First-principles data

Within PBEsol+DMFT, gamma-Nb4N3 is found to have an electronic heat capacity coefficient γ of 8.211 mJ/(mol K²).